Computed values

## Al2CdSe4 [I-42m]
HSE06 results
unit cell volume: 362.9 Å³
number of formula units Z: 2
volume per atom: 25.92 Å³

## rutile TiO2 [P42/mnm]
WC results
unit cell volume: 62.07 Å³
number of atoms in the cell: 6